## tetragonal Na2ZnSnS4
HSEsol results
net magnetic moment: 0.00 μB/formula unit

## TlY5Te5 (C2/m)
DFT-r2SCAN results
net magnetic moment: 0.00 μB/formula unit

## Cs2NaAlP2 (Ibam)
DFT-r2SCAN results
net magnetic moment: 0.00 μB/formula unit

## La2Cu (Cmcm)
DFT-r2SCAN results
net magnetic moment: 0.40 μB/formula unit

## MgPdW2O8 (P4_2/mmc)
DFT-r2SCAN results
net magnetic moment: 0.00 μB/formula unit

## K3SbSe3 (P2_13)
r2SCAN+rVV10 results
net magnetic moment: 0.00 μB/formula unit

## RuInGa2 (P4_2/mnm)
r2SCAN+rVV10 results
net magnetic moment: 0.00 μB/formula unit

## AgCd2GaO4 (I-42m)
DFT-r2SCAN results
net magnetic moment: 0.00 μB/formula unit

## CsBa8O8 (Cmmm)
r2SCAN+rVV10 results
net magnetic moment: 0.00 μB/formula unit

## CsCl-type ThSb
DFT-PBE results
net magnetic moment: 0.00 μB/formula unit

## spinel MgSc2Se4 (Fd-3m)
r2SCAN+rVV10 results
net magnetic moment: 0.00 μB/formula unit

## MnFeAs (P4/nmm)
DFT-PBEsol results
net magnetic moment: 0.00 μB/formula unit